Computed values

Within r²SCAN+rVV10, C16H32CuN14O6 [P-1] is found to have a copper 3d occupation number per atom of 9.3, an occupied Cu 3d band center relative to the valence band maximum of -2.23 eV, a carbon 2p occupation number per atom of 2.5, an occupied C 2p band center relative to the valence band maximum of -6.52 eV, an oxygen 2p occupation number per atom of 4.8 and an occupied O 2p band center relative to the valence band maximum of -4.51 eV.

MnCoO3 [R-3] was studied in r²SCAN+U, where its cobalt 3d occupation number per atom equals 7.2, its occupied Co 3d band center relative to the valence band maximum equals -2.77 eV, its manganese 3d occupation number per atom equals 4.8, its occupied Mn 3d band center relative to the valence band maximum equals -4.37 eV, its oxygen 2p occupation number per atom equals 5.0 and its occupied O 2p band center relative to the valence band maximum equals -3.71 eV.

Within r2SCAN, IrRuMgBa3O9 [P-3m1] is found to have a barium 5p occupation number per atom of 5.9, an occupied Ba 5p band center relative to the valence band maximum of -11.98 eV, a ruthenium 4d occupation number per atom of 5.6, an occupied Ru 4d band center relative to the valence band maximum of -4.92 eV, an iridium 5d occupation number per atom of 6.4 and an occupied Ir 5d band center relative to the valence band maximum of -4.66 eV.

Within r2SCAN, TiZrCSb [P-6m2] is found to have a zirconium 4d occupation number per atom of 3.1, a titanium 3d occupation number per atom of 2.8, a normalized first moment of the occupied Ti 3d projected density of states about EF of -2.45 eV, a carbon 2p occupation number per atom of 3.3, a normalized first moment of the occupied C 2p projected density of states about EF of -3.42 eV and an antimony 5s occupation number per atom of 1.6.

Al2Zn2Ce [I4/mmm] was studied in r2SCAN, where its aluminum 3p occupation number per atom equals 2.6 and its normalized first moment of the occupied Al 3p projected density of states about EF equals -3.02 eV.

Cs3AmO2Cl4 [C2/c] was studied in r²SCAN+rVV10, where its cesium 5p occupation number per atom equals 6.0, its occupied Cs 5p band center relative to the valence band maximum equals -7.44 eV, its americium 6d occupation number per atom equals 1.5, its occupied Am 6d band center relative to the valence band maximum equals -3.69 eV, its americium 5f occupation number per atom equals 6.1 and its occupied Am 5f band center relative to the valence band maximum equals -1.43 eV.

Ru6Nb5Mg [Immm] was studied in r2SCAN, where its niobium 4d occupation number per atom equals 4.0, its normalized first moment of the occupied Nb 4d projected density of states about EF equals -3.42 eV, its ruthenium 4d occupation number per atom equals 7.3 and its normalized first moment of the occupied Ru 4d projected density of states about EF equals -3.29 eV.

Sn3Pt12V [P4/mmm] was studied in r2SCAN, where its vanadium 3d occupation number per atom equals 3.7, its normalized first moment of the occupied V 3d projected density of states about EF equals -2.47 eV, its platinum 5d occupation number per atom equals 9.0, its normalized first moment of the occupied Pt 5d projected density of states about EF equals -3.64 eV, its tin 5s occupation number per atom equals 1.4 and its normalized first moment of the occupied Sn 5s projected density of states about EF equals -8.41 eV.

GaV [P21/m] was studied in r2SCAN, where its vanadium 3d occupation number per atom equals 4.0, its normalized first moment of the occupied V 3d projected density of states about EF equals -1.90 eV, its gallium 4s occupation number per atom equals 1.1, its normalized first moment of the occupied Ga 4s projected density of states about EF equals -7.57 eV, its gallium 4p occupation number per atom equals 2.4 and its normalized first moment of the occupied Ga 4p projected density of states about EF equals -4.03 eV.

InCoHf2 [C2/m] was studied in r2SCAN, where its hafnium 5d occupation number per atom equals 3.0, its normalized first moment of the occupied Hf 5d projected density of states about EF equals -2.18 eV, its cobalt 3d occupation number per atom equals 7.9, its normalized first moment of the occupied Co 3d projected density of states about EF equals -2.07 eV, its indium 5s occupation number per atom equals 1.2 and its normalized first moment of the occupied In 5s projected density of states about EF equals -5.85 eV.

CeBaP2 [R-3m] was studied in r²SCAN+rVV10, where its barium 5p occupation number per atom equals 6.0, its occupied Ba 5p band center relative to the valence band maximum equals -12.51 eV, its cerium 5d occupation number per atom equals 2.3, its cerium 4f occupation number per atom equals 1.0, its occupied Ce 4f band center relative to the valence band maximum equals -0.41 eV and its phosphorus 3p occupation number per atom equals 4.1.

BiLiI4 [P2/m] was studied in r²SCAN+rVV10, where its bismuth 6s occupation number per atom equals 2.0, its occupied Bi 6s band center relative to the valence band maximum equals -10.24 eV, its bismuth 6p occupation number per atom equals 2.3, its iodine 5p occupation number per atom equals 5.3 and its occupied I 5p band center relative to the valence band maximum equals -1.47 eV.

Within r2SCAN, LaMg2In [F-43m] is found to have a lanthanum 5d occupation number per atom of 3.0, a normalized first moment of the occupied La 5d projected density of states about EF of -2.11 eV, a lanthanum 4f occupation number per atom of 0.2, a normalized first moment of the occupied La 4f projected density of states about EF of -0.99 eV, an indium 5s occupation number per atom of 1.3 and a normalized first moment of the occupied In 5s projected density of states about EF of -5.86 eV.

Ti2KCl7 [P21/m] was studied in r²SCAN+U+rVV10, where its potassium 3p occupation number per atom equals 6.0, its occupied K 3p band center relative to the valence band maximum equals -13.08 eV, its titanium 3d occupation number per atom equals 2.4, its occupied Ti 3d band center relative to the valence band maximum equals -2.40 eV, its chlorine 3p occupation number per atom equals 5.5 and its occupied Cl 3p band center relative to the valence band maximum equals -3.04 eV.

Within r2SCAN, GaCa2Ge [P21/m] is found to have a germanium 4p occupation number per atom of 3.7 and a normalized first moment of the occupied Ge 4p projected density of states about EF of -1.99 eV.

CsTe2Se [P-1] was studied in r²SCAN+rVV10, where its selenium 4p occupation number per atom equals 4.5 and its occupied Se 4p band center relative to the valence band maximum equals -2.63 eV.

Within r2SCAN, SnGaSc4N [Cmcm] is found to have a scandium 3d occupation number per atom of 1.7, a normalized first moment of the occupied Sc 3d projected density of states about EF of -2.32 eV, a gallium 4s occupation number per atom of 1.3, a normalized first moment of the occupied Ga 4s projected density of states about EF of -6.29 eV, a gallium 4p occupation number per atom of 2.8 and a normalized first moment of the occupied Ga 4p projected density of states about EF of -1.56 eV.

Within r2SCAN, PtCo3Mn4 [Pmmm] is found to have a manganese 3d occupation number per atom of 5.7, a normalized first moment of the occupied Mn 3d projected density of states about EF of -2.13 eV, a cobalt 3d occupation number per atom of 7.9, a normalized first moment of the occupied Co 3d projected density of states about EF of -1.65 eV, a platinum 5d occupation number per atom of 9.0 and a normalized first moment of the occupied Pt 5d projected density of states about EF of -4.10 eV.

Within r2SCAN, La14CaSr [P4/mmm] is found to have a lanthanum 5d occupation number per atom of 2.3, a normalized first moment of the occupied La 5d projected density of states about EF of -0.85 eV, a lanthanum 4f occupation number per atom of 0.1 and a normalized first moment of the occupied La 4f projected density of states about EF of -0.59 eV.

CrCdK2Cl6 [P21/c] was studied in r²SCAN+U+rVV10, where its potassium 3p occupation number per atom equals 6.0, its occupied K 3p band center relative to the valence band maximum equals -13.36 eV, its cadmium 4d occupation number per atom equals 10, its occupied Cd 4d band center relative to the valence band maximum equals -8.88 eV, its chromium 3d occupation number per atom equals 4.6 and its occupied Cr 3d band center relative to the valence band maximum equals -2.17 eV.

Within r²SCAN+rVV10, PaBi3Tl3S8 [R-3m] is found to have a protactinium 6d occupation number per atom of 2.4, a protactinium 5f occupation number per atom of 1.8, an occupied Pa 5f band center relative to the valence band maximum of -1.34 eV, a sulfur 3p occupation number per atom of 4.6 and an occupied S 3p band center relative to the valence band maximum of -3.62 eV.

Within r2SCAN, Co3Nb [R-3m] is found to have a niobium 4d occupation number per atom of 4.4, a normalized first moment of the occupied Nb 4d projected density of states about EF of -3.10 eV, a cobalt 3d occupation number per atom of 7.9 and a normalized first moment of the occupied Co 3d projected density of states about EF of -1.96 eV.

Within r2SCAN, AlInO2 [R-3m] is found to have an indium 5s occupation number per atom of 0.8, a normalized first moment of the occupied In 5s projected density of states about EF of -7.10 eV, an indium 5p occupation number per atom of 1.6, a normalized first moment of the occupied In 5p projected density of states about EF of -4.53 eV, an aluminum 3p occupation number per atom of 0.7 and a normalized first moment of the occupied Al 3p projected density of states about EF of -6.01 eV.

Within r2SCAN, ScLi4F7 [F-43m] is found to have a scandium 3d occupation number per atom of 1.0, an occupied Sc 3d band center relative to the valence band maximum of -1.76 eV, a fluorine 2p occupation number per atom of 5.7 and an occupied F 2p band center relative to the valence band maximum of -1.03 eV.

GaMn3N [Pm-3m] was studied in r2SCAN, where its manganese 3d occupation number per atom equals 5.5, its normalized first moment of the occupied Mn 3d projected density of states about EF equals -3.15 eV, its gallium 4s occupation number per atom equals 1.4, its normalized first moment of the occupied Ga 4s projected density of states about EF equals -7.05 eV, its gallium 4p occupation number per atom equals 2.8 and its normalized first moment of the occupied Ga 4p projected density of states about EF equals -3.20 eV.

Within r2SCAN, NiCo3N [Pm-3m] is found to have a cobalt 3d occupation number per atom of 7.7, a normalized first moment of the occupied Co 3d projected density of states about EF of -2.75 eV, a nickel 3d occupation number per atom of 8.9, a normalized first moment of the occupied Ni 3d projected density of states about EF of -1.82 eV, a nitrogen 2p occupation number per atom of 4.4 and a normalized first moment of the occupied N 2p projected density of states about EF of -7.33 eV.

Within r2SCAN, Ag5Cu2 [C2/m] is found to have a copper 3d occupation number per atom of 9.8, a normalized first moment of the occupied Cu 3d projected density of states about EF of -2.60 eV, a silver 4d occupation number per atom of 9.9 and a normalized first moment of the occupied Ag 4d projected density of states about EF of -4.89 eV.

SrNiSb [P-6m2] was studied in r²SCAN+rVV10, where its nickel 3d occupation number per atom equals 9.0, its normalized first moment of the occupied Ni 3d projected density of states about EF equals -1.26 eV, its antimony 5s occupation number per atom equals 1.7, its normalized first moment of the occupied Sb 5s projected density of states about EF equals -9.43 eV, its antimony 5p occupation number per atom equals 4.3 and its normalized first moment of the occupied Sb 5p projected density of states about EF equals -2.64 eV.

Within r²SCAN+rVV10, TaFr2SCl5 [I4mm] is found to have a tantalum 5d occupation number per atom of 3.4, a sulfur 3p occupation number per atom of 4.6, an occupied S 3p band center relative to the valence band maximum of -0.80 eV, a chlorine 3p occupation number per atom of 5.5 and an occupied Cl 3p band center relative to the valence band maximum of -2.00 eV.

Sn2AgCuSc2 [P3m1] was studied in r2SCAN, where its tin 5s occupation number per atom equals 1.5, its normalized first moment of the occupied Sn 5s projected density of states about EF equals -8.15 eV, its tin 5p occupation number per atom equals 3.5 and its normalized first moment of the occupied Sn 5p projected density of states about EF equals -2.90 eV.

Within r2SCAN, SrAu3Ga3 [Pmmn] is found to have a gold 5d occupation number per atom of 9.6, a normalized first moment of the occupied Au 5d projected density of states about EF of -5.02 eV, a gallium 4s occupation number per atom of 1.4, a normalized first moment of the occupied Ga 4s projected density of states about EF of -6.22 eV, a gallium 4p occupation number per atom of 2.3 and a normalized first moment of the occupied Ga 4p projected density of states about EF of -3.44 eV.

CdK2PH [P21/m] was studied in r2SCAN, where its potassium 3p occupation number per atom equals 6.0, its occupied K 3p band center relative to the valence band maximum equals -14.66 eV, its cadmium 4d occupation number per atom equals 10, its occupied Cd 4d band center relative to the valence band maximum equals -8.33 eV, its phosphorus 3p occupation number per atom equals 4.8 and its occupied P 3p band center relative to the valence band maximum equals -1.21 eV.